Calculated properties

Mg2PdAu4Zn [P4/mmm, tetragonal] by r²SCAN -> quadrupole coupling size (Zn) 0.648 MHz, highest NQR line (Zn) 0.194 MHz
amorphous Ge26Se38Te36 by r²SCAN+rVV10 (remark: a learned potential made the glass) -> mean Born charge (Ge) 2.35 e, mean Born charge (Se) -1.47 e, mean Born charge (Te) -0.14 e
LaCu7O12 (110) surface [Im-3, cubic], top layer 2 O, then Cu4O2, from the bulk band edges by HSE06 -> surface electron affinity 5.74 eV
V2Ni3Rh3 [Pmmm, orthorhombic] by r²SCAN + SOC -> spin magnetisation 0.07 T
SrMnTi(PO4)3 [Cc] by HSE06 -> sizes of the largest moments within atomic spheres (Mn) 3.29 μB
La3CoGa3Ge2 [P-62m, hexagonal] by MACE-MPA-0 (machine-learned potential) -> bulk modulus 63 GPa
Pnma PtSi(101) on P63/mmc Mg(0001) by r²SCAN+rVV10 -> work of separation 2.56 J/m², shortest distance across 2.68 Å, contact potential 1.17 eV
Ba2HOAt [C2/m], at 300 K by r²SCAN+rVV10 -> frequency below which heat is carried in 100 nm grains (50%) 45 cm-1, frequency below which heat is carried in 100 nm grains (90%) 309 cm-1